First-principles data

With WC, we obtain for Mo<sub>2</sub>V<sub>3</sub>Co (R-3m) a density of states N(E) averaged over approximately E<sub>F</sub> ± 0.4 eV of 1.301 states/eV per atom.
Calculations on Ca<sub>2</sub>AlF<sub>8</sub> (C2/m) (+1.5% shear strain between [100] and [010]) with optB88-vdW yield a density of states N(E) averaged over approximately E<sub>F</sub> ± 0.4 eV of 1.059 states/eV per atom.
Calculations on SrGaB<sub>2</sub>S<sub>3</sub>O<sub>3</sub> (P1) with rVV10 yield a density of states N(E) averaged over approximately E<sub>F</sub> ± 0.4 eV of 0.192 states/eV per atom.
Calculations on V substituting for Nb (site 2 of 5) in Nb14MoIn (P4/mmm) (1 in 28) with r2SCAN meta-GGA yield a density of states N(E) averaged over approximately E<sub>F</sub> ± 0.4 eV of 1.059 states/eV per atom.
With r²SCAN-L, we obtain for SnCo<sub>2</sub>SeS<sub>2</sub> (C2/m) a density of states N(E) averaged over approximately E<sub>F</sub> ± 0.4 eV of 0.575 states/eV per atom.
Calculations on Ti<sub>2</sub>AgAl<sub>3</sub> (P6<sub>3</sub>/mmc) with DFT (PBEsol) yield a density of states N(E) averaged over approximately E<sub>F</sub> ± 0.4 eV of 0.821 states/eV per atom, a DOS spin polarization near E<sub>F</sub> of -8.57 % and a largest on-site spin moment of 0.307 μ_B.
Calculations on Ti<sub>3</sub>WSi<sub>8</sub> (C222) with HSE12s+SOC yield a density of states N(E) averaged over approximately E<sub>F</sub> ± 0.4 eV of 0.273 states/eV per atom.
Calculations on Hf3GeCN (P-3m1) with DFT (PBEsol) yield a density of states N(E) averaged over approximately E<sub>F</sub> ± 0.4 eV of 0.302 states/eV per atom, a VRH shear modulus G of 118.6 GPa, an aggregate Young's modulus Y (VRH) of 296.3 GPa, a C<sub>11</sub> of 341.8 GPa, a C<sub>12</sub> of 100.5 GPa and a C<sub>13</sub> of 142.9 GPa.
Calculations on a Hg-on-In substitution in Cu<sub>3</sub>In (P6<sub>3</sub>/mmc) (1 in 6) with r2SCAN meta-GGA yield a density of states N(E) averaged over approximately E<sub>F</sub> ± 0.4 eV of 0.307 states/eV per atom.
Calculations on La<sub>4</sub>Ni<sub>4</sub>Ge<sub>2</sub>AsP (Imm2) with MS-B86bl yield a density of states N(E) averaged over approximately E<sub>F</sub> ± 0.4 eV of 0.687 states/eV per atom.
With r²SCAN+D3(BJ), we obtain for neutral antisite Sb on the Cu sublattice in YCu<sub>2</sub>Sb<sub>2</sub>S<sub>2</sub>O<sub>4</sub> (I4/mmm) (44-atom cell) a density of states N(E) averaged over approximately E<sub>F</sub> ± 0.4 eV of 0.215 states/eV per atom.
With r2SCAN meta-GGA, we obtain for a neutral vacant O site in La<sub>6</sub>In<sub>2</sub>NO (Fm-3m) (40-atom cell) a density of states N(E) averaged over approximately E<sub>F</sub> ± 0.4 eV of 0.614 states/eV per atom.
Calculations on Nb substituting for Ti (next to 8 Pt, 2 Ta and 2 Ti) in Ti2TaPt3 (Imma) (1 in 12) with DFT (PBEsol) yield a density of states N(E) averaged over approximately E<sub>F</sub> ± 0.4 eV of 0.798 states/eV per atom.
Calculations on Hf substituting for Ti in TiPtCu4 (F-43m) (1 in 4) with rev-vdW-DF2 yield a density of states N(E) averaged over approximately E<sub>F</sub> ± 0.4 eV of 0.480 states/eV per atom.
With WC, we obtain for CdSnBi<sub>2</sub> (I-42d) a density of states N(E) averaged over approximately E<sub>F</sub> ± 0.4 eV of 0.172 states/eV per atom.
Calculations on a Pd-on-Co substitution in TiCoNiZn (F-43m) (1 in 8) with MVS yield a density of states N(E) averaged over approximately E<sub>F</sub> ± 0.4 eV of 0.581 states/eV per atom and a DOS spin polarization near E<sub>F</sub> of 17.67 %.
Calculations on a neutral vacant Au site in Mg<sub>2</sub>Pt<sub>5</sub>Au (Pbam) (32-atom cell) with DFT (PBEsol) yield a density of states N(E) averaged over approximately E<sub>F</sub> ± 0.4 eV of 0.747 states/eV per atom.
With HSE06 hybrid DFT, we obtain for a neutral vacant La site in La<sub>2</sub>Ni<sub>3</sub>P<sub>4</sub> (P-4m2) (36-atom cell) a density of states N(E) averaged over approximately E<sub>F</sub> ± 0.4 eV of 0.338 states/eV per atom.
Calculations on a Zr-on-Ti substitution (site 1 of 3) in HfTi<sub>5</sub>N<sub>5</sub> (C2/m) (20% Zr) with r2SCAN meta-GGA yield a density of states N(E) averaged over approximately E<sub>F</sub> ± 0.4 eV of 0.425 states/eV per atom.
With AM05, we obtain for Nb substituting for W in ZnWF6 (R-3) (1 in 4) a density of states N(E) averaged over approximately E<sub>F</sub> ± 0.4 eV of 0.999 states/eV per atom.
Calculations on a Si-on-Al substitution in WAl<sub>12</sub> (Im-3) (1 in 24) with HSE06 hybrid DFT yield a density of states N(E) averaged over approximately E<sub>F</sub> ± 0.4 eV of 0.250 states/eV per atom.
Calculations on GdSc4 (I4/mmm) with HISS yield a density of states N(E) averaged over approximately E<sub>F</sub> ± 0.4 eV of 0.834 states/eV per atom, a DOS spin polarization near E<sub>F</sub> of 15.16 % and a largest on-site spin moment of 7.525 μ_B.
Calculations on Ti4VN4 (I4/m) with DFT (PBEsol) yield a density of states N(E) averaged over approximately E<sub>F</sub> ± 0.4 eV of 0.457 states/eV per atom.
With r2SCAN meta-GGA, we obtain for Rh<sub>2</sub>NiAl<sub>4</sub> (R-3m) a density of states N(E) averaged over approximately E<sub>F</sub> ± 0.4 eV of 0.305 states/eV per atom.